Simulation summary

Within r2SCAN meta-GGA, V4Mn3Rh in P4/mmm is found to have a net magnetization of 0.032 T and a Fermi-level spin polarization of 30 %. Within r2SCAN meta-GGA, Ti5As3 in P63/mcm is found to have a net magnetization of 0.13 T and a Fermi-level spin polarization of 29 %. Ta2Cr3Fe in R-3m was studied in r2SCAN meta-GGA, where its net magnetization equals 0.48 T and its Fermi-level spin polarization equals 22 %. Within r2SCAN+rVV10, Rb3Sc3PaS8 in R-3m is found to have a net magnetization of 0.030 T. Within r2SCAN+rVV10, ScPu2Br6 in C2/m is found to have a net magnetization of 0.56 T. Ti3P-type La3Ge in P42/n was studied in r2SCAN meta-GGA, where its net magnetization equals 0.039 T and its Fermi-level spin polarization equals -8 %. Within r2SCAN meta-GGA, Ca6GaAl2 in Immm is found to have a net magnetization of 0.039 T and a Fermi-level spin polarization of 32 %. Hg2PuF4 in C2/m was studied in r2SCAN+U, where its net magnetization equals 0.32 T and its Fermi-level spin polarization equals 91 %. Zr2Cr3Fe in Amm2 was studied in r2SCAN meta-GGA, where its net magnetization equals 0.16 T and its Fermi-level spin polarization equals -10 %. TiNi12Ga3 in P4/mmm was studied in r2SCAN meta-GGA, where its net magnetization equals 0.17 T and its Fermi-level spin polarization equals -69 %. CaRuF6 in R-3 was studied in r2SCAN meta-GGA, where its net magnetization equals 0.19 T. Cs2NaTiF6 in C2/m was studied in r2SCAN+U, where its net magnetization equals 0.067 T.